DFT results

HSE06 gives scheelite-type BaWO4 (I41/a) a cell volume V of 407.0 Å³ and a number of atoms in the cell of 24. HSE06 gives AgMnF3 (I4/mcm) a unit cell volume (Z = 4) of 276.4 Å³.